First-principles data

PBEsol+DMFT gives NiAg5 (Cmmm) an electronic heat capacity coefficient γ of 10.134 mJ/(mol K²).
PBEsol+DMFT gives GaMo4NiS8 (F-43m) an electronic heat capacity coefficient γ of 41.75 mJ/(mol K²).
PBEsol+DMFT gives CoCu3Ni4 (P2/m) (+1% biaxial strain in the (001) plane) an electronic heat capacity coefficient γ of 106.16 mJ/(mol K²).
PBEsol+DMFT gives a nanosheet of Se4VZr (P2/m) (1 layer) an electronic heat capacity coefficient γ of 26.352 mJ/(mol K²).
PBEsol+DMFT predicts that PtPdGe (P4/nmm) has an electronic heat capacity coefficient γ of 1.230 mJ/(mol K²).
PBEsol+DMFT gives BCo3Sc (Pm-3m) an electronic heat capacity coefficient γ of 21.320 mJ/(mol K²).
PBEsol+DMFT gives Zr3Ti3CoSeS (P-6) an electronic heat capacity coefficient γ of 16.101 mJ/(mol K²).
PBEsol+DMFT predicts that the (110) surface of CN3Nb2Ti2 (P4/mmm) (4.3 Å film) has an electronic heat capacity coefficient γ of 13.968 mJ/(mol K²).